Simulation summary

Calculations on tetragonal SnIrCa [P4/nmm, tetragonal] with MACE-MPA-0 (machine-learned potential) yield a bulk elastic modulus of 50 GPa.